Simulation summary

According to r²SCAN+U, Tutton salt Cs2Cr(SO4)2·6H2O has a net magnetization of 0.13 Bohr magnetons per atom.